## Ba2In2O5 in Ima2, O vacancy, site 8c at 0.01 0.75 0.25
r2SCAN with HSE06 band edges results
remark: further charges may be stable
unpaired-spin count for q = +2: 0.00
unpaired-spin count for q = +1: 1

## GeSe2O6 in Pa-3, vacancy on the O sublattice
r2SCAN with HSE06 band edges results
unpaired-spin count for q = +2: 0.00
unpaired-spin count for q = +1: 1
unpaired-spin count for q = 0: 0.00
unpaired-spin count for q = -1: 1
unpaired-spin count for q = -2: 0.00

## HgCu2SiTe3Se in Cm, vacancy on the Te sublattice, site at 0.64 0 0.21, multiplicity 2, Wyckoff letter a
r2SCAN+rVV10 with HSE06 band edges results
remark: further charges may be stable
unpaired-spin count for q = -1: 1

## Li2PdO2 in Immm, interstitial Li
r2SCAN with HSE06 band edges results
remark: further charges may be stable
unpaired-spin count for q = +1: 0.00
unpaired-spin count for q = 0: 1